Calculated properties

r2SCAN+U+rVV10 run on C5H16N2O10Te2V2 (P-1, no. 2) finished: C 2p PDOS per atom integrated over occupied states = 3.1, mean energy of the filled carbon 2p states measured from the valence band edge = -4.16 eV, O 2p PDOS per atom integrated over occupied states = 4.9, mean energy of the filled oxygen 2p states measured from the valence band edge = -2.29 eV, Te 5s PDOS per atom integrated over occupied states = 1.4, mean energy of the filled tellurium 5s states measured from the valence band edge = -7.96 eV
r2SCAN meta-GGA run on Ti4NbGa3 (I4/mcm, no. 140) finished: Ga 4p PDOS per atom integrated over occupied states = 2.6, occupied Ga 4p band center relative to the Fermi level = -2.48 eV
r2SCAN meta-GGA run on Pd5AgAu2 (Pbam, no. 55) finished: Pd 4d PDOS per atom integrated over occupied states = 9.4, occupied Pd 4d band center relative to the Fermi level = -2.11 eV, Ag 4d PDOS per atom integrated over occupied states = 9.8, occupied Ag 4d band center relative to the Fermi level = -4.15 eV, Au 5d PDOS per atom integrated over occupied states = 9.7, occupied Au 5d band center relative to the Fermi level = -3.92 eV
r2SCAN meta-GGA run on Zn4Ga (C2/m, no. 12) finished: Zn 3d PDOS per atom integrated over occupied states = 10, occupied Zn 3d band center relative to the Fermi level = -7.84 eV, Ga 4s PDOS per atom integrated over occupied states = 1.7, occupied Ga 4s band center relative to the Fermi level = -6.63 eV, Ga 4p PDOS per atom integrated over occupied states = 3.3, occupied Ga 4p band center relative to the Fermi level = -3.77 eV
r2SCAN+rVV10 run on C5H9O4PS (Pna21) finished: C 2p PDOS per atom integrated over occupied states = 2.7, mean energy of the filled carbon 2p states measured from the valence band edge = -5.04 eV, H 1s PDOS per atom integrated over occupied states = 0.7, mean energy of the filled hydrogen 1s states measured from the valence band edge = -5.11 eV, P 3p PDOS per atom integrated over occupied states = 1.4, mean energy of the filled phosphorus 3p states measured from the valence band edge = -5.78 eV
r2SCAN meta-GGA run on CaIrZnGe2 (I-4m2, no. 119) finished: Ir 5d PDOS per atom integrated over occupied states = 8.3, occupied Ir 5d band center relative to the Fermi level = -2.83 eV, Zn 3d PDOS per atom integrated over occupied states = 9.9, occupied Zn 3d band center relative to the Fermi level = -7.85 eV, Ge 4s PDOS per atom integrated over occupied states = 1.5, occupied Ge 4s band center relative to the Fermi level = -9.39 eV
r2SCAN meta-GGA run on LaRh3Sn2 (P6mm) finished: Sn 5s PDOS per atom integrated over occupied states = 1.3, occupied Sn 5s band center relative to the Fermi level = -8.26 eV, Sn 5p PDOS per atom integrated over occupied states = 2.6, occupied Sn 5p band center relative to the Fermi level = -3.55 eV
r2SCAN meta-GGA run on PbGaNbO5 (C2/c, no. 15) finished: Pb 6s PDOS per atom integrated over occupied states = 1.9, mean energy of the filled lead 6s states measured from the valence band edge = -5.54 eV, Pb 6p PDOS per atom integrated over occupied states = 0.8, mean energy of the filled lead 6p states measured from the valence band edge = -3.43 eV, Ga 4s PDOS per atom integrated over occupied states = 0.5, mean energy of the filled gallium 4s states measured from the valence band edge = -6.24 eV